Crystal & Space group & Method & MAE per unit volume [MJ/m³] & Magnetic anisotropy energy (MAE) [meV per magnetic atom] & μ₀M_spin [T] \\
\hline
Zr₈Mn & I4/mmm, #139 & r²SCAN + spin-orbit coupling & -0.078 & -0.099 & 0.21 \\
YTi₂Co₃ & P4/mmm, #123 & r²SCAN + spin-orbit coupling & -0.43 & -0.081 & 0.29 \\